Simulation summary

crystal & space group & functional & remark & result \\
\hline
tetragonal Ti₂Mn₂Fe₂GaAl & P-4m2, no. 115 & r2SCAN & metallic, and in good metals electrons carry most of the heat & bulk modulus divided by modulus of rigidity 1.70; longitudinal wave speed cL 5.56 km/s; shear wave velocity 3.19 km/s; average sound velocity 3.55 km/s; Debye characteristic temperature 441 K; κph,min 1.2 W/m·K \\
TlAgUTe3 & Cmcm & r2SCAN+rVV10 & - & occupation n_5f per U atom 3.0; centre of gravity of the occupied U 5f states with respect to the Fermi energy -0.84 eV; occupation n_5s per Te atom 1.7; centre of gravity of the occupied Te 5s states with respect to the Fermi energy -11.00 eV; occupation n_5p per Te atom 4.3; centre of gravity of the occupied Te 5p states with respect to the Fermi energy -2.44 eV \\
melilite-type Pb₂ZnSi₂O₇ & - & r2SCAN & - & hull distance 1 meV atom⁻¹; crystal binding energy relative to isolated atoms 5.28 eV/atom; ρ 6.31 g/cm^3; SOC-corrected formation energy -2.200 eV/atom \\
Mg8PdBi2 & C2/m & r2SCAN & - & atomic volume 24.4 Å^3/atom \\